Task: estimate the r2SCAN-L result for Al$_{2}$O$_{6}$W [P-31m].
Answer: cell volume (9 atoms) 84.27 Å³

Q: What does r2SCAN give for Ag$_{2}$GeTe$_{3}$ [Cc]?
A: The cell volume is 750.7 Å³ and the number of formula units Z is 4.

Task: estimate the PBE+D3(BJ) result for ordered HfS$_{0.5}$Se$_{1.5}$ [P3m1].
Answer: cell volume (6 atoms) 141.7 Å³ and volume per atom 23.62 Å³

Task: estimate the rev-vdW-DF2 result for PtS$_{3}$Se$_{3}$Sn$_{2}$ [P1].
Answer: cell volume (9 atoms) 214.9 Å³ and volume per atom 23.87 Å³

Q: What does Stillinger-Weber (force field) give for Cd$_{3}$HgS$_{2}$Te$_{2}$ [P3m1]?
A: The cell volume is 466.3 Å³ and the number of formula units Z is 2.

Q: What does r2SCAN give for Ga$_{2}$InNaS$_{4}$ [I4/m]?
A: The cell volume (16 atoms) is 379.0 Å³ and the volume per atom is 23.69 Å³.

Task: estimate the PBEsol result for NPdV$_{2}$ [P6$_{3}$/mmc].
Answer: cell volume 90.59 Å³ and number of formula units Z 2

Task: estimate the r2SCAN result for ordered Sn$_{0.5}$Si$_{2}$Ge$_{0.5}$C$_{2}$ [Cm].
Answer: cell volume (20 atoms) 261.4 Å³ and volume per atom 13.07 Å³

Task: estimate the r2SCAN result for ErNiSb$_{2}$ [P4/nmm].
Answer: cell volume 173.6 Å³ and number of atoms in the cell 8

Q: What does r2SCAN give for Cs$_{2}$NiRhS$_{4}$ [P2/c]?
A: The cell volume (16 atoms) is 356.0 Å³.

Task: estimate the r2SCAN result for Ge$_{3}$Pd$_{8}$Si [Pmm2].
Answer: cell volume 177.6 Å³, number of formula units Z 1 and volume per atom 14.80 Å³

Q: What does TM give for BaFe$_{2}$Sb$_{2}$ [I4/mmm] (remark: not the ground state)?
A: The cell volume is 231.1 Å³ and the number of formula units Z is 2.